According to r2SCAN, Au2Cu2Mg in C2/m, No. 12 has an absolute value of the nuclear quadrupole coupling constant of copper of 5.05 MHz and a highest Cu NQR frequency of 2.81 MHz.
According to r2SCAN+U+rVV10, CdMnIn2Cl6 in R-3 has a volume per atom of 25.7 Å³/atom.
At the r2SCAN+rVV10 level, RbAl(NH2)4 in P4/n shows a bulk elastic modulus of 20 GPa.
At the HSE06 with r2SCAN's spin-orbit shift level, a bilayer with ZrNCl on top of SbI3 shows a calculated band gap E_g of the bottom layer of 2.416 eV and a calculated band gap E_g of the top layer of 2.881 eV.
According to r2SCAN+rVV10, orthorhombic HfSi(110) on fcc Cu(100), fit 3 has a work of separation (WoS) of 2.94 J/m2, a smallest cross-interface atomic separation of 2.35 angstrom and a contact potential difference Φ(film) − Φ(substrate) of -0.518 eV.
At the EAM (force field) level, Co2FeAl in Fm-3m (-3.6% uniaxial strain along [001], other dimensions held) shows a lowest zone-centre optic mode frequency (negative when imaginary) of 209.5 1/cm.
At the PET-OMat-S (machine-learned potential) level, IrNi3Y2 in R-3m, No. 166 shows a Voigt–Reuss–Hill shear modulus of 54.60 GPa, a Hill-averaged Young's modulus of 144.0 GPa, an elastic stiffness c11 of 206.2 GPa, an elastic stiffness c12 of 97.62 GPa, an elastic stiffness c13 of 91.01 GPa and an elastic stiffness c33 of 222.4 GPa.
According to r2SCAN+rVV10, FrRb3S2 in P-4m2, No. 115 has an electron band mass of 0.34 m_e.
At the HSE06 level, ordered Ga0.5Al0.5Sb in P-4m2, No. 115 shows a magnetization M of 0.00 Bohr magnetons per atom.
According to r2SCAN+U+rVV10, Tl2AgCrCl6 in C2/m has a hull distance of 4 meV/atom, a ρ of 5.29 g/cc and a formation energy with SOC of -1.144 eV per atom.
According to a dielectric-dependent hybrid+SOC, CaSnO3/SrTiO3 on SrTiO3(001) has a band offset VBM(first layer) − VBM(second layer) of -1.109 eV, a calculated band gap E_g of the first layer of 5.189 eV and a calculated band gap E_g of the second layer of 3.447 eV.
According to LDA, Au4HfScSi2 in Amm2, No. 38 has a N(E) within ~0.2 eV of E_F of 0.313 states/eV per atom.
According to r2SCAN+U, Fr2TlFeF6 in Fm-3m has a hull distance of 0.0 meV/atom, a ρ of 6.76 g/cc and a formation energy with SOC of -2.678 eV per atom.
At the r2SCAN level, Al2La8Sn in Immm, No. 71 shows an orbital-resolved DOS at E_F for La 5d (eV⁻¹ per La atom) of 1.12, an orbital-resolved DOS at E_F for La 4f (eV⁻¹ per La atom) of 0.13, an orbital-resolved DOS at E_F for Al 3p (eV⁻¹ per Al atom) of 0.38, an orbital-resolved DOS at E_F for Sn 5s (eV⁻¹ per Sn atom) of 0.035 and an orbital-resolved DOS at E_F for Sn 5p (eV⁻¹ per Sn atom) of 0.32.
At the vdW-DF-cx level, MnMoO6Pb2 in I4/m, No. 87 (remark: doubtful: it includes the strain energy of another functional's geometry) shows a heat of formation of -1.72 eV per atom.
According to r2SCAN, IrLaRu3Sn6Te6 in R3, No. 146 has a magnetization M of 0.00 Bohr magnetons per atom.
At the r2SCAN level, Fe2IrNi9 in P4/mmm, No. 123 shows a Fe-projected spin moment magnitude from a calculation with spin-orbit coupling of 3.18 μ_B, a Ni-projected spin moment magnitude from a calculation with spin-orbit coupling of 0.82 μ_B, an Ir-projected spin moment magnitude from a calculation with spin-orbit coupling of 0.75 μ_B and a total spin moment (SOC included) of 13.73 μB per formula unit.
At the r2SCAN+rVV10 level, ClO2U in Cmcm, No. 63 shows a magnetization M of 0.00 Bohr magnetons per atom.
At the r2SCAN level, BaLaSi2 in Cmcm shows a DOS at the Fermi level of 0.22 per eV per atom.
At the r2SCAN level, the (110) Ag2AlF7Zn weberite surface (a half layer of F termination above F and F, from the bulk band edges) shows a valence band maximum below the vacuum level of 6.93 eV.
According to r2SCAN, C on O's site next to Si on Ga's site in beta-Ga2O3 in C2/m (remark: C_O–Si_Ga(+5) may not be converged) has an E_b (positive = bound) for (C_O-Si_Ga)^{+5} from C_O^{+4} + Si_Ga^{+1} of -0.94 eV.
At the AM05+SOC level, CrRh4 in I4/m, No. 87 (-1% uniaxial strain parallel to [100]) shows a calculated E_gap of 0.00 eV.
At the PBEsol level, the (10-10) AlCo3Nb2 surface in P6_3/mmc, No. 194 (8.4 Å thick) shows an E_vac − E_F of 4.35 eV.
According to HSE06, Br4CrIn2 in I4/mmm, No. 139 has a largest magnitude of the magnetisation integrated over one Cr-centred atomic sphere of 3.59 μ_B.